First-principles data

At the r2SCAN+rVV10 level, tetragonal RaFe2Se4 (I4/m, tetragonal) (300 K) shows a cubic forces at classical thermal displacements percent of harmonic of 20, a four phonon percent of heat carrying phonons scattering of 19 and a tunnelling percent of conductivity of 6.

At the DFT-r2SCAN level, cubic IrAsTe (P2_13, cubic) (600 K) shows a cubic forces at classical thermal displacements percent of harmonic of 15, a four phonon percent of heat carrying phonons scattering of 4 and a tunnelling percent of conductivity of 1.

At the r2SCAN+U level, rhombohedral CoMn2TiO6 (R3, rhombohedral) (600 K) shows a cubic forces at classical thermal displacements percent of harmonic of 22, a four phonon percent of heat carrying phonons scattering of 10 and a tunnelling percent of conductivity of 16.

At the r2SCAN+rVV10 level, orthorhombic ZnBeTe2 (Pmn2_1, orthorhombic) (600 K) shows a cubic forces at classical thermal displacements percent of harmonic of 28, a four phonon percent of heat carrying phonons scattering of 19 and a tunnelling percent of conductivity of 1.

According to r2SCAN+rVV10, GeSi2As3 (C2/m) (at 300 K) has a cubic forces at classical thermal displacements percent of harmonic of 14, a four phonon percent of heat carrying phonons scattering of 6 and a tunnelling percent of conductivity of 0.00.

According to r2SCAN+U, monoclinic CoMn4O8 (C2/m, monoclinic) (300 K) has a cubic forces at classical thermal displacements percent of harmonic of 14, a four phonon percent of heat carrying phonons scattering of 4 and a tunnelling percent of conductivity of 4.

According to DFT-r2SCAN, tetragonal Ba2CuSi2O7 (P-42_1m, tetragonal) (300 K) has a cubic forces at classical thermal displacements percent of harmonic of 15, a four phonon percent of heat carrying phonons scattering of 10 and a tunnelling percent of conductivity of 20.

According to DFT-r2SCAN, hexagonal Ga2(HPO3)3 (gallium(III) phosphite) (P6_3/m, hexagonal) (600 K) has a cubic forces at classical thermal displacements percent of harmonic of 20, a four phonon percent of heat carrying phonons scattering of 34 and a tunnelling percent of conductivity of 34.

According to DFT-r2SCAN, Sr2HoRuO6 (P21/c) (at 300 K) has a cubic forces at classical thermal displacements percent of harmonic of 15, a four phonon percent of heat carrying phonons scattering of 9 and a tunnelling percent of conductivity of 12.

At the DFT-r2SCAN level, orthorhombic LuAgSe2 (P2_12_12_1, orthorhombic) (300 K) shows a cubic forces at classical thermal displacements percent of harmonic of 23, a four phonon percent of heat carrying phonons scattering of 18 and a tunnelling percent of conductivity of 26.

According to r2SCAN+rVV10, monoclinic ordered Ba0.5Sr0.25Ca0.25Se (P2/m, monoclinic) (300 K) has a cubic forces at classical thermal displacements percent of harmonic of 18, a four phonon percent of heat carrying phonons scattering of 10 and a tunnelling percent of conductivity of 3.

According to DFT-r2SCAN, monoclinic CaV2O6 (calcium metavanadate) (C2/m, monoclinic) (300 K) has a cubic forces at classical thermal displacements percent of harmonic of 15, a four phonon percent of heat carrying phonons scattering of 21 and a tunnelling percent of conductivity of 11.

According to DFT-r2SCAN, cubic FrCaH3 (Pm-3m, cubic) (300 K) has a cubic forces at classical thermal displacements percent of harmonic of 21, a four phonon percent of heat carrying phonons scattering of 8 and a tunnelling percent of conductivity of 4.

According to DFT-r2SCAN, monoclinic CaHfSi2O7 (C2, monoclinic) (300 K) has a cubic forces at classical thermal displacements percent of harmonic of 13, a four phonon percent of heat carrying phonons scattering of 21 and a tunnelling percent of conductivity of 13.

At the r2SCAN+rVV10 level, monoclinic BiScSe3 (P2_1/m, monoclinic) (600 K) shows a cubic forces at classical thermal displacements percent of harmonic of 28, a four phonon percent of heat carrying phonons scattering of 16 and a tunnelling percent of conductivity of 18.

At the DFT-r2SCAN level, monoclinic potassium tetrafluoroargentate(II) (300 K) shows a cubic forces at classical thermal displacements percent of harmonic of 29, a four phonon percent of heat carrying phonons scattering of 14 and a tunnelling percent of conductivity of 22.

According to DFT-r2SCAN, rhombohedral NaNdS2 (R-3m, rhombohedral) (600 K) has a cubic forces at classical thermal displacements percent of harmonic of 29, a four phonon percent of heat carrying phonons scattering of 18 and a tunnelling percent of conductivity of 9.

At the DFT-r2SCAN level, hexagonal KCuSe (P6_3/mmc, hexagonal) (300 K) shows a cubic forces at classical thermal displacements percent of harmonic of 27, a four phonon percent of heat carrying phonons scattering of 13 and a tunnelling percent of conductivity of 3.

According to DFT-r2SCAN, Gd3WO6Cl3 (P63/m) (at 300 K) has a cubic forces at classical thermal displacements percent of harmonic of 14, a four phonon percent of heat carrying phonons scattering of 8 and a tunnelling percent of conductivity of 17.

According to DFT-r2SCAN, NbPd2 (Immm) (at 300 K) has a cubic forces at classical thermal displacements percent of harmonic of 15, a four phonon percent of heat carrying phonons scattering of 11 and a tunnelling percent of conductivity of 1.

At the DFT-r2SCAN level, Co21Sn2B6 (Fm-3m) (at 300 K) shows a cubic forces at classical thermal displacements percent of harmonic of 17, a four phonon percent of heat carrying phonons scattering of 4 and a tunnelling percent of conductivity of 7.

At the DFT-r2SCAN level, monoclinic AuO (C2/c, monoclinic) (600 K) shows a cubic forces at classical thermal displacements percent of harmonic of 21, a four phonon percent of heat carrying phonons scattering of 15 and a tunnelling percent of conductivity of 3.

According to DFT-r2SCAN, tetragonal Ba4Hf3O10 (I4/mmm, tetragonal) (600 K) has a cubic forces at classical thermal displacements percent of harmonic of 21, a four phonon percent of heat carrying phonons scattering of 21 and a tunnelling percent of conductivity of 26.

According to DFT-r2SCAN, monoclinic Mg3Hf2ZrN6 (C2/m, monoclinic) (300 K) has a cubic forces at classical thermal displacements percent of harmonic of 11, a four phonon percent of heat carrying phonons scattering of 7 and a tunnelling percent of conductivity of 4.

At the r2SCAN+rVV10 level, InOBr (Pmmn) (at 600 K) shows a cubic forces at classical thermal displacements percent of harmonic of 24, a four phonon percent of heat carrying phonons scattering of 29 and a tunnelling percent of conductivity of 6.

According to DFT-r2SCAN, monoclinic BeP2O6 (beryllium polyphosphate) (P2_1/c, monoclinic) (300 K) has a cubic forces at classical thermal displacements percent of harmonic of 13, a four phonon percent of heat carrying phonons scattering of 22 and a tunnelling percent of conductivity of 15.

At the DFT-r2SCAN level, alpha-strontium metasilicate (600 K) shows a cubic forces at classical thermal displacements percent of harmonic of 20, a four phonon percent of heat carrying phonons scattering of 14 and a tunnelling percent of conductivity of 27.

According to DFT-r2SCAN, cubic ordered Rb0.875Na0.125Si (Pa-3, cubic) (300 K) has a cubic forces at classical thermal displacements percent of harmonic of 22, a four phonon percent of heat carrying phonons scattering of 16 and a tunnelling percent of conductivity of 51.

According to DFT-r2SCAN, LiSbF6 (R-3) (at 300 K) has a cubic forces at classical thermal displacements percent of harmonic of 17, a four phonon percent of heat carrying phonons scattering of 15 and a tunnelling percent of conductivity of 17.

According to DFT-r2SCAN, tetragonal AlCrRhO6 (P4_2nm, tetragonal) (600 K) has a cubic forces at classical thermal displacements percent of harmonic of 19, a four phonon percent of heat carrying phonons scattering of 7 and a tunnelling percent of conductivity of 7.

At the r2SCAN+U level, trigonal AgCoRhF6 (P312, trigonal) (300 K) shows a cubic forces at classical thermal displacements percent of harmonic of 20, a four phonon percent of heat carrying phonons scattering of 15 and a tunnelling percent of conductivity of 12.

At the DFT-r2SCAN level, Ti2O(PO4)2 (P-1) (at 300 K) shows a cubic forces at classical thermal displacements percent of harmonic of 14.